Crystal & Space group & Functional & Energy difference ΔE (non-polar reference minus polar structure) [meV/atom] \\
\hline
orthorhombic Ag$_2$SnTeSe$_2$ & Cmc2$_1$ & r²SCAN+rVV10 & 110 \\